Within r2SCAN, Ba3P4O13 (#2) is found to have a r2SCAN gap without the coupling of 6.02 eV.